{"compound": "AgBiP2S6", "space_group": "P-1", "system": "electrons", "method": "HSE06 + spin-orbit coupling", "peak thermoelectric power factor per relaxation time at 300 K [×10¹⁰ W/(m K² s)]": 2.9, "peak thermoelectric power factor per relaxation time at 600 K [×10¹⁰ W/(m K² s)]": 7.0, "peak thermoelectric power factor per relaxation time at 900 K [×10¹⁰ W/(m K² s)]": 9.6}
{"compound": "LuScO3", "space_group": "#194", "system": "p-type transport", "method": "r²SCAN + spin-orbit coupling", "peak thermoelectric power factor per relaxation time at 300 K [×10¹⁰ W/(m K² s)]": 13, "peak thermoelectric power factor per relaxation time at 600 K [×10¹⁰ W/(m K² s)]": 30, "peak thermoelectric power factor per relaxation time at 900 K [×10¹⁰ W/(m K² s)]": 37}
{"compound": "ZnZrO3", "space_group": "R-3c", "system": "electrons", "method": "HSE06 + spin-orbit coupling", "largest ratio of power factor to scattering time at 300 K with a thermopower of at least 100 μV/K in magnitude [×10¹⁰ W/(m K² s)]": 3.0, "largest ratio of power factor to scattering time at 600 K with a thermopower of at least 100 μV/K in magnitude [×10¹⁰ W/(m K² s)]": 8.0}
{"compound": "Ca2BiGaO6", "space_group": "#14", "system": "electrons in the conduction band", "method": "r²SCAN + spin-orbit coupling", "peak thermoelectric power factor per relaxation time at 300 K [×10¹⁰ W/(m K² s)]": 3.2, "peak thermoelectric power factor per relaxation time at 600 K [×10¹⁰ W/(m K² s)]": 8.8, "peak thermoelectric power factor per relaxation time at 900 K [×10¹⁰ W/(m K² s)]": 16}
{"compound": "BaSrAuP", "space_group": "#216", "system": "p-type transport", "method": "r²SCAN + spin-orbit coupling", "remark": "The undoped crystal's own electrons and holes change the coefficient by 10 μV/K or more up to 10¹⁹ per cm³ at 900 K, and the second set's often at heavier doping and lower temperature too. Those values hang on the gap, and on giving electrons and holes the same relaxation time. r2SCAN usually makes a gap too narrow. HSE06 gives these bands a gap of 0.91 eV", "peak thermoelectric power factor per relaxation time at 300 K [×10¹⁰ W/(m K² s)]": 40, "peak thermoelectric power factor per relaxation time at 600 K [×10¹⁰ W/(m K² s)]": 100, "peak thermoelectric power factor per relaxation time at 900 K [×10¹⁰ W/(m K² s)]": 150}
{"compound": "Ca2ZrO4", "space_group": "#55", "system": "electrons in the conduction band", "method": "HSE06 + spin-orbit coupling", "peak thermoelectric power factor per relaxation time at 300 K [×10¹⁰ W/(m K² s)]": 5.8, "peak thermoelectric power factor per relaxation time at 600 K [×10¹⁰ W/(m K² s)]": 18, "peak thermoelectric power factor per relaxation time at 900 K [×10¹⁰ W/(m K² s)]": 29}
{"compound": "SrGaNbO5", "space_group": "#15", "system": "p-type transport", "method": "HSE06 + spin-orbit coupling", "peak thermoelectric power factor per relaxation time at 300 K [×10¹⁰ W/(m K² s)]": 13, "peak thermoelectric power factor per relaxation time at 600 K [×10¹⁰ W/(m K² s)]": 22, "peak thermoelectric power factor per relaxation time at 900 K [×10¹⁰ W/(m K² s)]": 26}
{"compound": "SmVO4", "space_group": "I41/amd", "system": "electrons", "method": "HSE", "peak thermoelectric power factor per relaxation time at 300 K [×10¹⁰ W/(m K² s)]": 4.3, "peak thermoelectric power factor per relaxation time at 600 K [×10¹⁰ W/(m K² s)]": 11, "peak thermoelectric power factor per relaxation time at 900 K [×10¹⁰ W/(m K² s)]": 20}
{"compound": "Ba3Ge6O12N2", "space_group": "#147", "system": "p-type transport", "method": "r²SCAN + spin-orbit coupling", "peak thermoelectric power factor per relaxation time at 300 K [×10¹⁰ W/(m K² s)]": 10, "peak thermoelectric power factor per relaxation time at 600 K [×10¹⁰ W/(m K² s)]": 13, "peak thermoelectric power factor per relaxation time at 900 K [×10¹⁰ W/(m K² s)]": 13}
{"compound": "Na3AlP2", "space_group": "#72", "system": "p-type transport", "method": "HSE06 + spin-orbit coupling", "peak thermoelectric power factor per relaxation time at 300 K [×10¹⁰ W/(m K² s)]": 23, "peak thermoelectric power factor per relaxation time at 600 K [×10¹⁰ W/(m K² s)]": 50, "peak thermoelectric power factor per relaxation time at 900 K [×10¹⁰ W/(m K² s)]": 61}
{"compound": "trigonal KLiSO4", "system": "electrons in the conduction band", "method": "HSE06 + spin-orbit coupling", "peak thermoelectric power factor per relaxation time at 300 K [×10¹⁰ W/(m K² s)]": 3.2, "peak thermoelectric power factor per relaxation time at 600 K [×10¹⁰ W/(m K² s)]": 9.1, "peak thermoelectric power factor per relaxation time at 900 K [×10¹⁰ W/(m K² s)]": 16}
{"compound": "Sr6CdSn(BO3)6", "space_group": "#148", "system": "electrons in the conduction band", "method": "HSE06 + spin-orbit coupling", "peak thermoelectric power factor per relaxation time at 300 K [×10¹⁰ W/(m K² s)]": 3.1, "peak thermoelectric power factor per relaxation time at 600 K [×10¹⁰ W/(m K² s)]": 8.3, "peak thermoelectric power factor per relaxation time at 900 K [×10¹⁰ W/(m K² s)]": 15}
{"compound": "LaAsP4", "space_group": "#11", "system": "electrons in the conduction band", "method": "HSE06 + spin-orbit coupling", "largest ratio of power factor to scattering time at 600 K with a thermopower of at least 100 μV/K in magnitude [×10¹⁰ W/(m K² s)]": 9.6}
{"compound": "TiGeO4", "space_group": "#14", "system": "electrons in the conduction band", "method": "HSE06 + spin-orbit coupling", "peak thermoelectric power factor per relaxation time at 300 K [×10¹⁰ W/(m K² s)]": 5.8, "peak thermoelectric power factor per relaxation time at 600 K [×10¹⁰ W/(m K² s)]": 24, "peak thermoelectric power factor per relaxation time at 900 K [×10¹⁰ W/(m K² s)]": 47}
{"compound": "HfCu2P2", "space_group": "P-3m1", "system": "holes", "method": "r²SCAN + spin-orbit coupling", "remark": "The undoped crystal's own electrons and holes change the coefficient by 10 μV/K or more up to 10²¹ per cm³ at 300 K, up to 10²¹ at 600 K and up to 10²¹ at 900 K, and the second set's often at heavier doping and lower temperature too. Those values, of which some even have their sign reversed, hang on the overlap, and on giving electrons and holes the same relaxation time. r2SCAN can close a real gap", "peak thermoelectric power factor per relaxation time at 300 K [×10¹⁰ W/(m K² s)]": 0.23, "peak thermoelectric power factor per relaxation time at 600 K [×10¹⁰ W/(m K² s)]": 1.0, "peak thermoelectric power factor per relaxation time at 900 K [×10¹⁰ W/(m K² s)]": 2.8}
{"compound": "BiIn3S6", "space_group": "#11", "system": "p-type transport", "method": "r²SCAN + spin-orbit coupling", "peak thermoelectric power factor per relaxation time at 300 K [×10¹⁰ W/(m K² s)]": 5.6}